Compound  Symmetry  Case  Theory  Remark  Result
Zn6Au8Mn  R-3  -  r2SCAN  -  density of states at the Fermi level with spin-orbit coupling 0.28 per eV per atom
Rb3SF  Pm-3m  -  DSH  -  threshold energy for strong absorption (10 per micrometer) 5.020 eV; spectral reflectance at 589 nm 7.255 %; n at 589 nm 1.737; Im(ñ) at 589 nm 0.000; n at 193 nm 2.345; Im(ñ) at 193 nm 0.957
Ga2InN2As  P3m1  neutral As vacancy, supercell size: 24 atoms, reference: pure elements  PBEsol  -  E_form 1.31 eV
RuCoTi2Si2  R3m  -  PBEsol  doubtful: the cell is unstable against strain in DFT  second-order elastic constant C11 265.0 GPa; second-order elastic constant C12 120.7 GPa; second-order elastic constant C13 130.0 GPa; second-order elastic constant C33 174.8 GPa; second-order elastic constant C44 -2300 GPa